Calculated properties

thallium silver lead chloride TlAgPbCl₄ [P2₁/m, monoclinic] / r²SCAN+rVV10 / energy above the convex hull 71 meV/atom / crystal binding energy relative to isolated atoms 3.09 eV per atom / ρ_calc 5.78 g/cm^3 / SOC-corrected formation energy -1.034 eV per atom
cobalt tungsten fluoride CoWF₆ [R3̄, rhombohedral] / optB88-vdW / mean density of states in a window of roughly ±0.2 eV centred on EF 0.744 states/eV per atom / spin polarization around the Fermi energy -100 % / largest on-site spin moment 2.399 μB
Mg2Pd4Pt2P [I4/mmm] / DFT-r2SCAN / Pd 4d partial density of states at the Fermi level per eV per Pd atom 0.30 / Pt 5d partial density of states at the Fermi level per eV per Pt atom 0.34 / P 3p partial density of states at the Fermi level per eV per P atom 0.48
Fd-3m Si(110) on I-42d ZnSnP2(110) / r²SCAN+rVV10 / separation work 2.51 J/m² / distance between the closest film and substrate atoms 2.28 Å / interface dipole potential step 0.18 eV
PtCu₂Y₂Sr₂BaO₁₀ [C2/m, monoclinic] / r²SCAN+U / ρ_calc 6.47 g/cm^3 / energy relative to the most stable decomposition products 42 meV/atom
YP7 [P21/c] / DFT-HSE06 / calculated band gap 1.14 eV
maricite sodium cobalt phosphate / r²SCAN+U / mean Na Bader volume 7.7 Å3 / mean Co Bader volume 9.9 Å3 / mean P Bader volume 2.8 Å3 / mean O Bader volume 13.8 Å3
barium manganese arsenide Ba₂MnAs₂ [Ibam, orthorhombic], at 300 K / r²SCAN+rVV10 / cutoff frequency for 50% of the phonon heat transport in 100 nm grains 44 1/cm / cutoff frequency for 90% of the phonon heat transport in 100 nm grains 97 1/cm
K2SrP2O7 [P21/c] / DFT-HSE06 / high-frequency dielectric constant ε∞ 2.36 / refraction index 1.54 / linear birefringence 0.007 / optical reflectivity at photon energies below Eg 0.045 / electronic polarisability 13.8 Å³ per formula unit
intermetallic Zr₄PdPt₃ [Pm, monoclinic] / DFT-r2SCAN / absorptive part of the interband relative permittivity at 0.5 eV 57 / absorptive part of the interband relative permittivity at 0.75 eV 38 / absorptive part of the interband relative permittivity at 1 eV 29 / absorptive part of the interband relative permittivity at 1.25 eV 26 / absorptive part of the interband relative permittivity at 1.5 eV 25 / absorptive part of the interband relative permittivity at 2 eV 20
magnesium nickel oxide Mg₂NiO₃ [P3̄m1, trigonal], (112̄0) surface plane, 8.9 Å film / r²SCAN+rVV10 / E_vac − E_CBM 3.44 eV
intermetallic LaNi₄Zn [F4̄3m, cubic] / DFT-r2SCAN / D(EF) 0.46 per eV per atom